Calculated properties

Calculations on Cr3MoO12 (P4mm) with PET-OMat-S (machine-learned potential) yield a unit cell volume (Z = 1) of 239.0 Å³.
With r2SCAN+rVV10, we obtain for Ga2Se3 (digallium triselenide) (Pnma) a unit cell volume of 517.1 Å³, a number of formula units Z of 4 and a volume per atom of 25.85 Å³.
With r2SCAN+SOC, we obtain for AgCu2Ta (P-6m2) a unit cell volume (Z = 1) of 59.86 Å³.
With MACE-MPA-0 (machine-learned potential), we obtain for O6PbSc2Zr (Pmn21) a unit cell volume of 258.4 Å³ and a number of formula units Z of 2.
Calculations on F4Ga2Te (Pmma) with r2SCAN+rVV10 yield a unit cell volume (Z = 2) of 234.6 Å³.
Calculations on simple hexagonal Si (P6/mmm) with r2SCAN meta-GGA yield a unit cell volume (1 atom) of 14.97 Å³ and a volume per atom of 14.97 Å³.
With r2SCAN meta-GGA, we obtain for AlH6Nd (R-3m) a unit cell volume (hexagonal axes) of 221.3 Å³, a number of formula units Z of 3 and a volume per atom of 9.220 Å³.
With DFT (PBEsol), we obtain for Cd4LaZn (Pmma) a unit cell volume of 267.4 Å³ and a number of formula units Z of 2.
With PET-OMat-S+D3(BJ) (machine-learned potential), we obtain for In2O3 (indium sesquioxide) (P-3m1) a unit cell volume (5 atoms) of 63.19 Å³.
With BLYP, we obtain for BaGd2O5Zn (Pnma) a unit cell volume of 546.8 Å³, a number of atoms in the cell of 36 and a volume per atom of 15.19 Å³.
Calculations on MgSe4SiTl2 (Cm) with r2SCAN+rVV10 yield a unit cell volume (16 atoms) of 444.8 Å³.
Calculations on CsF6HHf (P1) with DFT (PBEsol) (remark: doubtful) yield a unit cell volume of 172.2 Å³ and a number of atoms in the cell of 9.
Calculations on Al5Mn2NaO12 (Pbam) with r2SCAN+U yield a unit cell volume of 392.4 Å³ and a number of formula units Z of 2.
Calculations on Tl3GaS3 (Cmc21) with optB86b-vdW yield a unit cell volume (28 atoms) of 765.2 Å³.
With HSE06 hybrid DFT, we obtain for ordered Ba0.75Sr0.25Sn2 (Pmn21) a unit cell volume of 862.9 Å³ and a number of atoms in the cell of 24.
Calculations on cubic perovskite strontium metasilicate with DFT (PBEsol) yield a unit cell volume of 48.70 Å³ and a number of atoms in the cell of 5.
With HSE06+D3, we obtain for orthorhombic zinc germanium nitride a unit cell volume (16 atoms) of 177.8 Å³.
Calculations on GaAl2As3 (P3m1) with DFT (PBEsol) yield a unit cell volume (6 atoms) of 137.9 Å³.
Calculations on Al2CoRu (P4/mmm) with revPBE yield a unit cell volume of 51.40 Å³ and a number of formula units Z of 1.
With SOGGA, we obtain for Ag2SnSe2Te (Cmc21) a unit cell volume (Z = 4) of 678.9 Å³ and a volume per atom of 28.29 Å³.
Calculations on HfIrCoIn (Imm2) with HSE06 hybrid DFT yield a unit cell volume (8 atoms) of 131.9 Å³.
Calculations on EuSe2Zn (R-3m) with DFT (PBE) yield a unit cell volume (hexagonal axes) of 290.2 Å³ and a number of atoms in the cell of 12.
Calculations on Cu3VO4 (copper(I) vanadate) (I-42m) with r2SCAN+U yield a unit cell volume (Z = 2) of 187.8 Å³.
Calculations on Sc4CSeS2 (P2/m) with r2SCAN meta-GGA yield a unit cell volume (Z = 1) of 137.6 Å³.
With WC, we obtain for AgAu (P21/m) a unit cell volume (4 atoms) of 68.93 Å³.
With r2SCAN+SOC, we obtain for orthorhombic molybdenum monoboride a unit cell volume (Z = 4) of 82.40 Å³.
With HSE06 hybrid DFT, we obtain for Cs2H4Mg (I4/mmm) a unit cell volume (Z = 2) of 277.0 Å³.
Calculations on Al4Fe3Si (C2/c) with r2SCAN meta-GGA yield a unit cell volume of 414.7 Å³ and a number of atoms in the cell of 32.
With MACE-MPA-0 (machine-learned potential), we obtain for C6Si2Ta3Ti (P3m1) a unit cell volume (Z = 1) of 152.4 Å³.
Calculations on B3BrO10Pb6 (Pbcm) with r2SCAN meta-GGA yield a unit cell volume of 1383 Å³ and a number of formula units Z of 4.
Calculations on bcc gold with r2SCAN meta-GGA yield a unit cell volume of 35.29 Å³ and a number of atoms in the cell of 2.
Calculations on AlRhTa2O8 (Imm2) with MACE-MPA-0 (machine-learned potential) yield a unit cell volume of 266.7 Å³ and a number of atoms in the cell of 24.